DFT results

r²SCAN with HSE06 band edges run on AgCuGa2Se4 in I-4, Cu on Ga's site, site 2d at 0 0.5 0.75, in the growth that favours it most (remark: further charges may be stable) finished: E_f(q = -1, EF = E_VBM) = 1.03 eV, E_f(q = -2, EF = E_VBM) = 2.15 eV
r²SCAN with HSE06 band edges run on tetragonal C1 O5 Sr3 in I4/mcm, H at an interstitial site (Hᵢ), in the growth that favours it most finished: E_f(q = +1, EF = E_VBM) = -1.30 eV, E_f(q = -1, EF = E_VBM) = 6.46 eV
r²SCAN with HSE06 band edges run on pyrochlore Sc₂Si₂O₇ in Fd3̄m, Si self-interstitial (Siᵢ), in the growth that favours it most (remark: further charges may be stable) finished: E_f(q = +4, EF = E_VBM) = -8.00 eV, E_f(q = +3, EF = E_VBM) = -3.30 eV, E_f(q = +1, EF = E_VBM) = 4.97 eV, E_f(q = 0, EF = E_VBM) = 9.39 eV
r²SCAN with HSE06 band edges run on Cu2In2Se3S in C2, Cu vacancy, in the growth that favours it most finished: E_f(q = 0, EF = E_VBM) = 0.57 eV, E_f(q = -1, EF = E_VBM) = 0.61 eV
r²SCAN with HSE06 band edges run on wurtz-stannite Li₂CdSnS₄, Sb at the Sn position (Sb_{Sn}), in the growth that favours it most finished: E_f(q = +1, EF = E_VBM) = -1.25 eV, E_f(q = 0, EF = E_VBM) = 0.76 eV, E_f(q = -1, EF = E_VBM) = 2.89 eV
r²SCAN with HSE06 band edges run on cubic Cd1 S4 Zn3 in P4̄3m, Zn-on-Cd antisite (Zn_{Cd}), in the growth that favours it most (remark: Its formation energy is below zero at every Fermi level, so either the crystal takes up this defect in bulk, or a competing phase that would limit it isn't listed) finished: E_f(q = +2, EF = E_VBM) = 0.52 eV, E_f(q = 0, EF = E_VBM) = -0.14 eV
r²SCAN with HSE06 band edges run on orthorhombic Au1 Ba1 F1 S1 in Cmme, F self-interstitial (Fᵢ), in the growth that favours it most finished: E_f(q = +1, EF = E_VBM) = 2.57 eV
r²SCAN with HSE06 band edges run on triclinic Ba2 O9 P2 Te1 in P1̄, vacancy on the Ba sublattice (V_{Ba}), site 2i at 0.37 0.81 0.42, in the growth that favours it most finished: E_f(q = +2, EF = E_VBM) = 2.34 eV, E_f(q = -1, EF = E_VBM) = 3.97 eV, E_f(q = -2, EF = E_VBM) = 5.98 eV
r²SCAN with HSE06 band edges run on α-spodumene (LiAlSi₂O₆), F at the O position (F_{O}), site 8f at 0.13 0.27 0.7, in the growth that favours it most finished: E_f(q = +1, EF = E_VBM) = -3.27 eV, E_f(q = 0, EF = E_VBM) = 3.19 eV, E_f(q = -1, EF = E_VBM) = 8.62 eV
r²SCAN with HSE06 band edges run on trigonal Ca1 O6 Te1 Ti1 in P312, H at an interstitial site (Hᵢ), in the growth that favours it most finished: E_f(q = +1, EF = E_VBM) = -2.47 eV, E_f(q = -1, EF = E_VBM) = 4.86 eV
r²SCAN with HSE06 band edges run on BaSnSi3O9 in P-6c2, Cr on Sn's site, in the growth that favours it most finished: E_f(q = -1, EF = E_VBM) = 3.29 eV
r²SCAN with HSE06 band edges run on ilmenite-type ZnTiO₃ in R3̄, Al at the Zn position (Al_{Zn}), in the growth that favours it most (remark: further charges may be stable) finished: E_f(q = +1, EF = E_VBM) = -2.87 eV, E_f(q = 0, EF = E_VBM) = 1.19 eV
r²SCAN+rVV10 with HSE06 band edges run on chalcopyrite MgSnSb₂, Sn self-interstitial (Snᵢ), in the growth that favours it most (remark: further charges may be stable) finished: E_f(q = +2, EF = E_VBM) = 0.87 eV, E_f(q = +1, EF = E_VBM) = 1.37 eV, E_f(q = 0, EF = E_VBM) = 2.02 eV
r²SCAN with HSE06 band edges run on orthorhombic Ba1 O4 Y2 in Pnma, Y self-interstitial (Yᵢ), in the growth that favours it most finished: E_f(q = +3, EF = E_VBM) = -5.98 eV, E_f(q = +1, EF = E_VBM) = 2.77 eV
r²SCAN with HSE06 band edges run on hexagonal Ag1 Au1 In2 O4 in P6̄m2, vacancy on the Ag sublattice (V_{Ag}), in equilibrium with the phases into which the crystal would decompose finished: E_f(q = 0, EF = E_VBM) = 1.11 eV, E_f(q = -1, EF = E_VBM) = 1.23 eV
r²SCAN+rVV10 with HSE06 band edges run on In2Te3 in I41md, In vacancy, in the growth that favours it most (remark: further charges may be stable) finished: E_f(q = +1, EF = E_VBM) = 0.63 eV, E_f(q = 0, EF = E_VBM) = 1.36 eV, E_f(q = -1, EF = E_VBM) = 2.09 eV, E_f(q = -3, EF = E_VBM) = 4.78 eV